First-principles data

At the DFT (r2SCAN) level, SrCuF₆ (R3̄m, No. 166) shows a D(EF) of 0.32 per eV per atom.
According to DFT (r2SCAN), Ho2AlSi2 (Immm) has a D(EF) of 0.44 per eV per atom.